We ran DFT-PBEsol on CoPtNi$_2$Si$_4$ in Amm2 (ordered, space group Amm2, 50% unlike pairs) (remark: doubtful: it relaxed to a cell whose proportions differ from the given one's by over 8%) and found that its average DOS within approximately ±0.4 eV of the Fermi level is 0.365 states/eV per atom and its relative energy vs. the I4mm ordering with 100% heteroatomic pairs is -19.76 meV/atom. We ran r²SCAN + spin-orbit coupling on electrons in BaAs2P in C2/m (remark: The undoped crystal's own electrons and holes change the coefficient by 10 μV/K or more up to 10¹⁸ per cm³ at 600 K and up to 10¹⁹ at 900 K, and the second set's often at heavier doping and lower temperature too. Those values hang on the gap, and on giving electrons and holes the same relaxation time. r2SCAN usually makes a gap too narrow. HSE06 gives these bands a gap of 0.91 eV) and found that its S (300 K, doping 1e+18 cm⁻³) is -443 uV/K, its S (300 K, doping 1e+19 cm⁻³) is -248 uV/K, its S (300 K, doping 1e+20 cm⁻³) is -80 uV/K and its S (300 K, doping 1e+21 cm⁻³) is -37 uV/K. We ran r²SCAN+rVV10 on the (100) surface of BaMnAs2O8 in C2/m (8.1 Å film) (remark: not the ground state) and found that its net spin moment is 0.08 μB/atom. We ran DFT-HSE06 on interstitial Zr in wurtsalt ZnZrN2 in P3m1 and found that its ε(4+/3+) − E$_v$ is 2.10 eV and its E$_c$ − ε(4+/3+) is 1.11 eV. We ran DFT-HSE06 on a random solid solution of Cd$_{0.133}$Pb$_{0.867}$S in Fm$\bar{3}$m and found that its calculated band gap in the presence of spin-orbit coupling is 0.78 eV and its calculated bowing parameter b of the energy gap is 0.67 eV. When BaAgP in P6$_3$/mmc is calculated with r²SCAN+rVV10, the formation energy relative to the convex hull is 0.0 meV/atom, the E$_{coh}$ per atom is 3.87 eV/atom and the ρ is 5.95 g cm⁻³. When p-type carriers in RbAlO$_2$ (rubidium aluminate) in Fd$\bar{3}$m is calculated with r²SCAN + spin-orbit coupling, the S (300 K, doping 1e+18 cm⁻³) is 760 uV/K, the S (300 K, doping 1e+19 cm⁻³) is 561 uV/K, the S (300 K, doping 1e+20 cm⁻³) is 363 uV/K and the S (300 K, doping 1e+21 cm⁻³) is 165 uV/K. We ran DFT-PBEsol on BiAlO$_3$ in P4mm (pressurized to 10 GPa) and found that its frequency of the lowest Γ-point optical mode (negative values denote imaginary frequencies) is -68.37 1/cm. We ran r²SCAN+rVV10 on Mg2GeS4 in Fd-3m and found that its formation energy per atom is -1.08 eV/atom. We ran DFT-r2SCAN on Co$_4$PdSe$_8$ in F$\bar{4}$3m and found that its 450 nm reflectance is 44 %, its 550 nm reflectance is 46 %, its 633 nm reflectance is 43 % and its 650 nm reflectance is 43 %. When Ba$_4$Hf$_3$S$_{10}$ in I4/mmm is calculated with r²SCAN+rVV10, the stiffness matrix element C$_{11}$ is 153 GPa, the stiffness matrix element C$_{12}$ is 33.0 GPa, the stiffness matrix element C$_{13}$ is 36.3 GPa, the stiffness matrix element C$_{33}$ is 136 GPa, the stiffness matrix element C$_{44}$ is 28.5 GPa and the stiffness matrix element C$_{66}$ is 35.5 GPa. When IrCu$_8$ in I4/mmm (uniaxially strained by +1.5% along [110]) is calculated with DFT-r2SCAN, the average transverse strain is -0.629 %. When Y$_3$InO in Pm$\bar{3}$m is calculated with DFT-PBEsol, the average DOS within approximately ±0.4 eV of the Fermi level is 0.606 states/eV per atom. We ran r²SCAN+rVV10 with HSE06 band edges on the point defect Mg$_{\mathrm{Ga}}$ in Ag$_2$Ga$_2$TeSe$_3$ in C2 (growth conditions most conducive to defect formation) and found that its formation energy (E$_F$ = E$_g$/2) is 0.66 eV. When SrCu$_2$SiS$_4$ in I$\bar{4}$2m (under biaxial strain of +2.4% in the (001) plane) is calculated with r²SCAN+D3(BJ)-ATM, the frequency of the lowest Γ-point optical mode (negative values denote imaginary frequencies) is 43.06 1/cm, the average electronic part of the relative permittivity is 6.431 and the n$_{avg}$ (long-wavelength limit, mean over directions) is 2.536. We ran r²SCAN+rVV10 and r²SCAN on KCu$_2$NbSe$_4$ in Ama2 and found that its strongest infrared line wavenumber is 329 1/cm, its intensity of the strongest IR band is 148 km/mol, its sum of infrared (IR) band intensities is 564 km/mol and its highest polar longitudinal optical phonon frequency is 339 1/cm. We ran OFR2 on Sn$_2$Si$_3$C$_4$Ge in P3m1 and found that its average DOS within approximately ±0.2 eV of the Fermi level is 0.098 states/eV per atom. When K$_3$BiPu$_2$O$_9$ in C2 is calculated with r²SCAN+U, the formation energy relative to the convex hull is 38 meV/atom and the ρ is 6.49 g cm⁻³. When C$_{20}$H$_{18}$N$_2$O$_6$ in P$\bar{1}$ is calculated with r²SCAN+rVV10 shifted to the HSE06 gap, the index of refraction at 589 nm along a principal axis tilted 16° from a is 1.10, the n (λ = 589 nm, E at 25° to b) is 1.99 and the index of refraction at 589 nm for light polarized 38° from the c-axis is 2.52. We ran DFT-HSE06 on Ga$_{\mathrm{Si}}$–F$_{\mathrm{i}}$ in 4H-carborundum in P6$_3$mc and found that its E$_{bind}$ for (Ga$_{\mathrm{Si}}$-F$_{\mathrm{i}}$)[0] formed from Ga$_{\mathrm{Si}}$[-] + F$_{\mathrm{i}}$[+] (positive if bound) is 0.54 eV and its E$_{bind}$ for (Ga$_{\mathrm{Si}}$-F$_{\mathrm{i}}$)[2-] formed from Ga$_{\mathrm{Si}}$[-] + F$_{\mathrm{i}}$[-] (positive if bound) is -0.33 eV. When CaMg$_2$MnS$_4$ in I4/mmm is calculated with r²SCAN shifted to the HSE06 gap, the direct absorption edge (α = 1 μm⁻¹) is 3.56 eV, the calculated absorption onset energy minus bandgap is 0.55 eV, the direct absorption edge (α = 10 μm⁻¹) is 4.24 eV, the direct absorption coefficient at 589 nm is 0.00 per μm and the ideal solar conversion efficiency of a 0.5 micron thick PV cell without phonon-assisted absorption is 0.8 %. When Ga4TeS3 in P63/mmc is calculated with DFT-HSE06, the net spin moment is 0.00 μB/atom. We ran DFT-r2SCAN on Ca3TeO6 in R3 and found that its ⟨V$_{Bader}$⟩(Ca) is 12.0 Å3, its ⟨V$_{Bader}$⟩(Te) is 8.5 Å3 and its ⟨V$_{Bader}$⟩(O) is 14.9 Å3. When C16H8O10V2 in I4122 is calculated with r²SCAN+rVV10 (remark: without LO-TO splitting), the maximum zone-center phonon frequency (no LO-TO splitting) is 3788 1/cm.